Computed values

CaNiCu (Cm, no. 8) by r²SCAN => intraband plasma frequency 3.50 eV, rms band velocity at the Fermi level 4.10 ×10⁵ m/s, ρλ 18.3 ×10⁻¹⁶ Ω m², lowest free-carrier plasma energy 2.92 eV, highest plasma frequency ω_p in any direction 3.94 eV, resistivity scaling figure of merit ρλ for the best axis 13.5 ×10⁻¹⁶ Ω m²
Na₂SnGeO₅ (P4/nmm, no. 129) by r²SCAN => Ge 4p PDOS per atom integrated over occupied states 1.0, barycentre of the filled part of the Ge 4p band referenced to the valence band edge E_v -3.86 eV, O 2p PDOS per atom integrated over occupied states 5.1, barycentre of the filled part of the O 2p band referenced to the valence band edge E_v -1.95 eV
Ni₃AuSn₆ (R3̄m, no. 166) by r²SCAN => closest Ni–Sn contact distance 2.62 Å, closest Ni–Au contact distance 2.65 Å
Ag₅Al₄ (P1̄, no. 2) by r²SCAN => second-order elastic constant C24 -0.1 GPa, second-order elastic constant C25 -8.1 GPa, second-order elastic constant C26 -1.6 GPa, second-order elastic constant C34 1.2 GPa, second-order elastic constant C35 -0.1 GPa, second-order elastic constant C36 -0.8 GPa